Simulation summary

[r2SCAN] Cu2TiS3 (C2/m): mean onsite force constant of the copper atoms = 92 N/m, mean onsite force constant of the titanium atoms = 165 N/m, mean onsite force constant of the sulfur atoms = 146 N/m
[HSE06] HfCuZn (P-62m), (10-10) surface, 5.8 Å thick layer: calculated bandgap = 0.00 eV
[r2SCAN+rVV10] lead sulfide (111) on copper selenophosphate (010): work of separation W_sep = 0.27 J/m2, d_min (film–substrate) = 3.10 angstrom, interface dipole potential step ΔV = -0.34 eV
[PBEsol] Mg2CdNd (Fm-3m): mean atomic volume = 23.5 Å³/atom
[r2SCAN] La3Au2Zn9 (Immm): ωp = 3.33 eV, √⟨v_F²⟩ = 3.86 ×10⁵ m/s, ρ0 × λ = 19.3 ×10⁻¹⁶ Ω m², minimum plasma frequency = 2.90 eV, largest intraband plasma frequency = 4.02 eV, ρλ product along the best axis = 13.9 ×10⁻¹⁶ Ω m²
[r2SCAN] MnCu4In (P63mc), (0001) surface, In-terminated, with Cu beneath: work function = 4.58 eV
[r2SCAN] RbMg(CO3)F (P-62m): mean onsite force constant of the rubidium atoms = 41 N/m, mean onsite force constant of the magnesium atoms = 181 N/m, mean onsite force constant of the carbon atoms = 922 N/m, mean onsite force constant of the oxygen atoms = 405 N/m, mean onsite force constant of the fluorine atoms = 100 N/m
[HSE06] palladium(IV) oxide (PdO2) (R-3m): calculated direct band gap = 3.01 eV, calculated electronic band gap Eg with SOC included = 2.67 eV
[PBE0] α-quartz silicon dioxide (P3221), Mg–F complex (Mg_Si–F_i) (remark: Mg_Si–F_i(+2) can rearrange into a lower defect; the host may rearrange around Mg_Si–F_i(+2); Mg_Si–F_i(+1) can rearrange into a lower defect; the host may rearrange around Mg_Si–F_i(+1); Mg_Si–F_i can rearrange into a lower defect): transition level ε(2+/+) measured from the VBM = 0.88 eV
[r2SCAN+rVV10] Cs2TiP2 (Ibam): electron effective mass along the c axis = 0.50 m_e, electron effective mass along a = 2.1 m_e, effective mass of electrons along the crystallographic b axis = 3.6 m_e
[r2SCAN] Ba2Sr2Mg (I4/mmm): mean atomic volume = 53.5 Å³/atom
[r2SCAN] Hf4TiN4 (I4/m): Hf–N nearest-neighbor distance = 2.17 angstrom, Ti–N nearest-neighbor distance = 2.20 angstrom